cadmium(0001) bonded to lead tungstate (001)
functional: r2SCAN+rVV10
remark: this method failed a lab check: a work of adhesion's change between two substrates
work of separation W_sep: 0.410 J/m2
effective work of adhesion min(W_sep, 2γ_metal): 0.407 J/m2
Young's contact angle: 96.6 deg

BaCoZnGa2 [P4/mmm]
functional: DFT-r2SCAN
Ga 4s orbital occupancy per atom: 1.4
band center ε_4s − E_F of occupied Ga states: -6.20 eV
Ga 4p orbital occupancy per atom: 2.5
band center ε_4p − E_F of occupied Ga states: -2.67 eV

Pbcn Mo2C(111) on Fd-3m C(100)
functional: r2SCAN+rVV10 with HSE06 band edges
remark: this method failed a lab check: a barrier's change between two metals on one substrate
φ_Bn: 4.07 eV
φ_Bp: 1.24 eV

Na2Ba3HgPo2Te2 [P4/nmm]
functional: r2SCAN+rVV10
magnetic moment: 0.00 μB/atom